Calculated properties

According to PBEsol, rhombohedral NbFeMn$_{2}$O$_{6}$ (No. 146) (remark: not the ground state) has a total magnetic moment of 11.00 μB per formula unit.
At the r2SCAN+U level, monoclinic V$_{7}$O$_{15}$ (No. 12) (remark: the magnetic order is undecided) shows a magnetic moment per formula unit of 5.00 μB.
At the r²SCAN level, rhombohedral AlZrPd$_{2}$ (No. 166) shows a total magnetic moment per formula unit of 0.00 μB.
According to r2SCAN+rVV10, SiSe2 (I41/a) has a total magnetic moment per formula unit of 0.00 μB.
According to r2SCAN+rVV10, zinc-blende GeSi has a total spin moment of 0.00 μB per formula unit.
At the PBE level, monoclinic MgLu$_{2}$GeO$_{6}$ (No. 14) shows a magnetic moment of 0.00 μB/formula unit.
At the r²SCAN level, monoclinic Co$_{4}$Li$_{3}$SbO$_{8}$ (No. 12) shows a total magnetic moment per formula unit of 0.00 μ_B.
At the SCAN level, BaMg2Sb2 (P-3m1) shows a total magnetic moment per formula unit of 0.00 μ_B.
At the r2SCAN+U level, monoclinic CoLiPO$_{4}$ (No. 15) shows a total magnetic moment of 0.00 μB/formula unit.
According to PBE, tetragonal Ga$_{2}$MnNaAs (No. 129) has a magnetic moment of 0.00 μB per formula unit.
According to HSE06, rhombohedral Fe$_{2}$Sb$_{3}$ (No. 167) (remark: other calculations of this phase find no net moment) has a total magnetic moment of 3.26 μB/formula unit.
According to r²SCAN, LuMg2Ir (Cmcm) has a net moment of 0.00 μB/formula unit.
According to vdW-DF-cx, rhombohedral SnGe$_{4}$Te$_{4}$S (No. 160) has a total magnetic moment of 0.00 μB/formula unit.
At the r2SCAN+D3(BJ) level, trigonal VZrI$_{6}$ (No. 162) (remark: other calculations of this phase find no net moment) shows a total magnetic moment of 3.00 μB per formula unit.
According to r²SCAN, Mn4CoSiB2 (I4/mcm) has a net moment per formula unit of 11.95 μB.
At the r²SCAN level, orthorhombic TiHfSc (No. 40) (remark: the magnetic order is undecided) shows a net moment of 0.00 μB/formula unit.
At the HSE06 level, monoclinic CaB$_{6}$O$_{4}$N$_{4}$ (No. 15) shows a net moment per formula unit of 0.00 μB.
According to r²SCAN, monoclinic SnPdGe (No. 12) has a net moment per formula unit of 0.00 μB.
At the PBEsol level, tetragonal Fe$_{2}$CoSr$_{3}$O$_{6}$ (No. 123) (remark: another spin order may be lower) shows a total magnetic moment of 7.95 μB per formula unit.
At the r²SCAN level, Sc4Ni2In3Si (Amm2) shows a total magnetic moment of 0.00 μB per formula unit.
According to r²SCAN, monoclinic ScY$_{2}$K$_{3}$S$_{6}$ (No. 5) has a magnetic moment of 0.00 μB per formula unit.
According to r2SCAN+rVV10, Tl2BaSnTe4 (I-42m) has a total magnetic moment of 0.00 μB per formula unit.
According to r2SCAN+rVV10, TlCrSnS4 (P2/m) has a magnetic moment of 0.00 μB/formula unit.
At the r2SCAN+rVV10 level, orthorhombic YLaSe$_{3}$ (No. 62) shows a magnetic moment of 0.00 μB per formula unit.